DFT results

DFT-r2SCAN gives the Au-Al compound Au3Al4 (I4/mmm, tetragonal) a unit-cell volume of 242.8 Å³ and a number of formula units Z of 2.

DFT-r2SCAN predicts that PrNiB (praseodymium nickel boride) (P4/nmm, tetragonal) has a volume of the unit cell (Z = 2) of 106.2 Å³ and a volume per atom of 17.70 Å³.

DFT-r2SCAN predicts that Na2TaNbO6 (sodium tantalum niobium oxide) (R3, rhombohedral) has a unit cell volume (hexagonal axes) of 356.7 Å³ and a number of formula units Z of 3.

DFT-HSE06 gives B3AlNSb3 (R3m) a cell volume V (hexagonal axes, 24 atoms) of 406.1 Å³.

DFT-r2SCAN predicts that SrGa2Ge2O8 (P21/c, monoclinic) has a cell volume V (Z = 4) of 767.5 Å³ and a volume per atom of 14.76 Å³.

DFT (LDA) predicts that cubic PbHfO3 (Pm-3m, cubic) has a cell volume (Z = 1) of 68.06 Å³.

r2SCAN+U gives brannerite-type MnV2O6 (C2/m, monoclinic) a unit cell volume of 203.2 Å³, a number of atoms in the cell of 18 and a volume per atom of 11.29 Å³.

OFR2 gives the Sc-Au-Ag compound Sc2AuAg (P4/mmm, tetragonal) a unit-cell volume of 76.85 Å³ and a number of atoms in the cell of 4.

MEAM (force field) predicts that the Mn-Fe compound MnFe3 (P-6m2, hexagonal) has a unit cell volume (Z = 1) of 47.60 Å³.

r2SCAN+rVV10 predicts that Rb3Ga10Sb7 (rubidium gallium antimonide) (I41md, tetragonal) has a unit cell volume (Z = 4) of 2242 Å³.

DFT-PBE predicts that double perovskite Ba2ScTaO6 (Fm-3m, cubic) has a volume of the conventional unit cell (40 atoms) of 571.4 Å³.

PET-OMat-S (machine-learned potential) gives double perovskite Ba2ZnMoO6 a unit cell volume (Z = 4) of 553.4 Å³.

MACE-MPA-0 (machine-learned potential) gives the Mn-Ir-Co compound MnIr2Co (I-4m2, tetragonal) a cell volume V of 104.9 Å³ and a number of formula units Z of 2.

DFT-r2SCAN predicts that Ba3Ir2O9 (barium iridium oxide) (P-3m1, trigonal) has a unit cell volume of 205.0 Å³ and a number of atoms in the cell of 14.

DFT-PBEsol gives the Mg-Ir-Cu compound Mg3IrCu2 (P-3m1, trigonal) a unit cell volume of 178.2 Å³, a number of formula units Z of 2 and a volume per atom of 14.85 Å³.

DFT-r2SCAN gives Mg2Hg3SeTe4 (Imm2) a conventional cell volume of 671.7 Å³ and a number of atoms in the cell of 20.

DFT-r2SCAN gives AuCuSeS3 (P21/m, monoclinic) a cell volume (12 atoms) of 246.7 Å³.

r2SCAN+U predicts that MgCoB2O5 (P-1, triclinic) has a unit cell volume (18 atoms) of 173.2 Å³ and a volume per atom of 9.620 Å³.

HSE06+D3 predicts that C4H4N6S5 (P21/c, monoclinic) has a unit cell volume (76 atoms) of 959.7 Å³.

r2SCAN+rVV10 gives Sr3Sb2O (Cmcm, orthorhombic) a unit cell volume of 702.5 Å³ and a number of formula units Z of 4.

DFT-r2SCAN predicts that NiSc5N4 (nickel scandium nitride) (P63/mmc, hexagonal) has a unit cell volume of 249.6 Å³ and a number of formula units Z of 2.

DFT-r2SCAN gives TaSi2P2SeS (Pnma, orthorhombic) a conventional cell volume of 607.3 Å³ and a number of atoms in the cell of 28.

PET-OMAD-S (machine-learned potential) gives AlSnN2Br (I-4m2, tetragonal) a volume of the conventional unit cell of 155.3 Å³ and a number of atoms in the cell of 10.

DFT-HSE06 predicts that B9C2N9 (R3m, rhombohedral) has a volume of the conventional unit cell (hexagonal axes, 60 atoms) of 348.0 Å³.

PET-MAD-S 1.6 (machine-learned potential) gives NiB (nickel boride) (Cmcm, orthorhombic) a unit cell volume (Z = 4) of 63.06 Å³.

MACE-MPA-0 (machine-learned potential) gives the Ti-Cu-Sn compound Ti6CuSn2 (P-62m, hexagonal) a cell volume V of 159.6 Å³ and a number of atoms in the cell of 9.

DFT-r2SCAN gives CaYHfCu4Ge4 (Imm2) a unit cell volume of 371.4 Å³ and a number of atoms in the cell of 22.

DFT-r2SCAN predicts that the Sc-Ru-Be compound ScRu2Be (Fm-3m, cubic) has a unit cell volume (16 atoms) of 215.8 Å³ and a volume per atom of 13.49 Å³.

DFT-r2SCAN gives LaPdAlGe2 (lanthanum palladium aluminum germanide) (I-4m2, tetragonal) a volume of the conventional unit cell of 195.9 Å³ and a number of atoms in the cell of 10.

DFT-r2SCAN gives KGaO2 (potassium gallium oxide) (I-42d, tetragonal) a unit cell volume (16 atoms) of 242.3 Å³.

MACE-MPA-0 (machine-learned potential) gives SrCaNb2O6 (strontium calcium niobium oxide) (I-42m, tetragonal) a volume of the unit cell (20 atoms) of 261.7 Å³.

DFT-r2SCAN gives the Zr-Ga-Al compound ZrGa2Al (P4/mmm, tetragonal) a volume of the unit cell (4 atoms) of 68.08 Å³ and a volume per atom of 17.02 Å³.